rhombohedral sodium nickel fluoride [R3c], transition: Néel by r2SCAN+U fit to orders, Monte Carlo → Néel temperature TN from a fit to the energies of magnetic orderings 126 K [measured: NaNiF3 (cubic perovskite-related): Néel temperature 149 K (neutron diffraction)]
tetragonal VSrHO2 [P4/mmm] by r2SCAN fit to orders, Monte Carlo → Néel temperature TN from a fit to the energies of magnetic orderings 427 K [measured: Néel temperature 378 K]
cubic nickel oxide, transition: Néel by r2SCAN+U+rVV10 fit to orders, Monte Carlo → Néel temperature TN from a fit to the energies of magnetic orderings 337 K [measured: Néel temperature 525 K (NaCl type)]
CsFeO2 [I-42d], transition: Néel by r2SCAN+U fit to orders, Monte Carlo → Néel temperature TN from a fit to the energies of magnetic orderings 844 K
rhombohedral sodium manganese phosphate [R-3], transition: Néel by r2SCAN+U fit to orders, Monte Carlo → Néel temperature TN from a fit to the energies of magnetic orderings 123 K
cubic Mo2NaF7 [Fm-3m], transition: Néel by r2SCAN+U fit to orders, Monte Carlo → Néel temperature TN from a fit to the energies of magnetic orderings 272 K
LiFeSiO4 [I-4], transition: Néel by r2SCAN+rVV10 fit to orders, Monte Carlo → Néel temperature TN from a fit to the energies of magnetic orderings 6 K
monoclinic Co2OF3 [P21] by r2SCAN+U fit to orders, Monte Carlo → Néel temperature TN from a fit to the energies of magnetic orderings 204 K
tetragonal MnOF [P41212], transition: Néel by r2SCAN+rVV10 fit to orders, Monte Carlo → Néel temperature TN from a fit to the energies of magnetic orderings 42 K
tetragonal PdCoCs2F6 [P4/mmm] by r2SCAN+U fit to orders, Monte Carlo → Néel temperature TN from a fit to the energies of magnetic orderings 534 K
orthorhombic iron oxyfluoride [Pca21], transition: Néel by r2SCAN+rVV10 fit to orders, Monte Carlo → Néel temperature TN from a fit to the energies of magnetic orderings 716 K [measured: FeOF (P42/mnm): Néel temperature 317 K]
rhombohedral TcMnO3 [R3c], transition: Néel by r2SCAN+U fit to orders, Monte Carlo → Néel temperature TN from a fit to the energies of magnetic orderings 440 K
NbVF6 [I4/mmm] by r2SCAN+U+rVV10 fit to orders, Monte Carlo → Néel temperature TN from a fit to the energies of magnetic orderings 131 K
rhombohedral chromium(III) fluoride [R-3c], transition: Néel by r2SCAN+U fit to orders, Monte Carlo → Néel temperature TN from a fit to the energies of magnetic orderings 24 K [measured: Néel temperature 69.8 K (VF3 type, canted antiferromagnet)]
hexagonal manganese(II) oxide [P63/mmc], transition: Néel by r2SCAN+U fit to orders, Monte Carlo → Néel temperature TN from a fit to the energies of magnetic orderings 153 K [measured: MnO (rock-salt, Fm-3m): Néel temperature 116 K (neutron diffraction)]
orthorhombic barium monoferrite [Ima2], transition: Néel by r2SCAN+U fit to orders, Monte Carlo → Néel temperature TN from a fit to the energies of magnetic orderings 729 K [measured: BaFe2O4 (orthorhombic, Cmc21): Néel temperature 880 K]
orthorhombic MnSrP2 [Cmme], transition: Néel by r2SCAN fit to orders, Monte Carlo → Néel temperature TN from a fit to the energies of magnetic orderings 539 K
Ni3O4 [Cmmm], transition: Néel by r2SCAN+U fit to orders, Monte Carlo → Néel temperature TN from a fit to the energies of magnetic orderings 293 K
tetragonal Fe2TeF4 [I4/mmm], transition: Néel by r2SCAN+U fit to orders, Monte Carlo → Néel temperature TN from a fit to the energies of magnetic orderings 411 K
rhombohedral ferric chloride [R-3c] by r2SCAN+U+rVV10 fit to orders, Monte Carlo → Néel temperature TN from a fit to the energies of magnetic orderings 328 K [measured: FeCl3 (R-3): Néel temperature 8.83 K]
Li2OsVO6 [R3], transition: Néel by r2SCAN+U fit to orders, Monte Carlo → Néel temperature TN from a fit to the energies of magnetic orderings 259 K
tetragonal CoCu2I4 [P-42m], transition: Néel by r2SCAN+U+rVV10 fit to orders, Monte Carlo → Néel temperature TN from a fit to the energies of magnetic orderings 9 K
cubic cesium cobalt trichloride [Pm-3m] by r2SCAN+U+rVV10 fit to orders, Monte Carlo → Néel temperature TN from a fit to the energies of magnetic orderings 176 K [measured: CsCoCl3 (P63/mmc): Néel temperature 20.82 K (upper of two magnetic transitions)]
Tl2NiMnCl6 [P4/mmm] by r2SCAN+U fit to orders, Monte Carlo → Néel temperature TN from a fit to the energies of magnetic orderings 226 K